Computed values

## ZnMnFe₄O₈ [F4̄3m]
r2SCAN+U and HSE06 results
largest shear thickness coupling k2: 0.1 %
largest clamped film e31f: 0.14 C/m²
largest harvesting figure: 0.14 GPa

## In₃GaP₄ [P4̄3m]
r2SCAN results
largest shear thickness coupling k2: 0.0 %
largest clamped film e31f: 0.04 C/m²
largest harvesting figure: 0 GPa

## Li₂CaSiO₄ [I4̄2m]
r2SCAN results
largest shear thickness coupling k2: 13.7 %
largest clamped film e31f: 1.41 C/m²
largest harvesting figure: 18.8 GPa

## AgCd2GaTe4 [I-42m]
r2SCAN+rVV10 and r2SCAN results
largest shear thickness coupling k2: 0.6 %
largest clamped film e31f: 0.11 C/m²
largest harvesting figure: 0.1 GPa

## Zn3WN4 [I-42m]
r2SCAN results
largest shear thickness coupling k2: 1.2 %
largest clamped film e31f: 0.38 C/m²
largest harvesting figure: 1.3 GPa

## InGa₂Sb₃ [Cc]
r2SCAN+rVV10 and r2SCAN results
largest shear thickness coupling k2: 0.7 %
largest clamped film e31f: 0.22 C/m²
largest harvesting figure: 0.3 GPa

## Ba3Y4O9 [R32]
r2SCAN results
largest shear thickness coupling k2: 0.1 %
largest clamped film e31f: 0.24 C/m²
largest harvesting figure: 0.3 GPa

## TiCoBi [F-43m]
r2SCAN results
largest shear thickness coupling k2: 17.1 %
largest clamped film e31f: 2.35 C/m²
largest harvesting figure: 17.8 GPa

## Nb₃TeI₇ [P3m1]
r2SCAN+rVV10 and r2SCAN results
largest shear thickness coupling k2: 2.0 %
largest clamped film e31f: 0.17 C/m²
largest harvesting figure: 0.32 GPa

## chalcopyrite-type ZnSnP₂
r2SCAN results
largest shear thickness coupling k2: 0.0 %
largest clamped film e31f: 0.03 C/m²
largest harvesting figure: 0 GPa

## Nb₂Si₂O₈(SO₄) [Cc]
r2SCAN results
largest shear thickness coupling k2: 1.2 %
largest clamped film e31f: 0.21 C/m²
largest harvesting figure: 0.54 GPa

## Bi₃InSe₆ [R3m]
r2SCAN+rVV10 and r2SCAN results
largest shear thickness coupling k2: 19.7 %
largest clamped film e31f: 2.24 C/m²
largest harvesting figure: 8.1 GPa

## YInSe2 [R3m]
r2SCAN+rVV10 and r2SCAN results
largest shear thickness coupling k2: 2.6 %
largest clamped film e31f: 0.56 C/m²
largest harvesting figure: 0.74 GPa

## Na₂ZnSiO₄ [Pc]
r2SCAN results
largest shear thickness coupling k2: 18.0 %
largest clamped film e31f: 0.99 C/m²
largest harvesting figure: 15.9 GPa

## ZnNi₂IrO₆ [R3]
r2SCAN+U and HSE06 results
largest shear thickness coupling k2: 20.2 %
largest clamped film e31f: 2.21 C/m²
largest harvesting figure: 23.6 GPa

## ZnInPS [R3m]
r2SCAN results
largest shear thickness coupling k2: 0.1 %
largest clamped film e31f: 0.08 C/m²
largest harvesting figure: 0.06 GPa

## NiRhTaO6 [P42nm]
r2SCAN+U and HSE06 results
largest shear thickness coupling k2: 1.7 %
largest clamped film e31f: 1.54 C/m²
largest harvesting figure: 6.4 GPa

## Zr₂TiSnO₈ [P2]
r2SCAN results
largest shear thickness coupling k2: 10.4 %
largest clamped film e31f: 1.29 C/m²
largest harvesting figure: 7.9 GPa

## Sr2YGaS5 [Cmc21]
r2SCAN results
largest shear thickness coupling k2: 1.0 %
largest clamped film e31f: 0.28 C/m²
largest harvesting figure: 0.74 GPa

## GaCr3TiSe8 [R3m]
r2SCAN and PBEsol+U results
largest shear thickness coupling k2: 0.6 %
largest clamped film e31f: 0.18 C/m²
largest harvesting figure: 0.23 GPa

## NaMg₄V₃O₁₂ [I4̄2d]
r2SCAN results
largest shear thickness coupling k2: 0.3 %
largest clamped film e31f: 0.13 C/m²
largest harvesting figure: 0.22 GPa

## ZrTiSnO₆ [P4₂nm]
r2SCAN results
largest shear thickness coupling k2: 0.1 %
largest clamped film e31f: 0.48 C/m²
largest harvesting figure: 0.77 GPa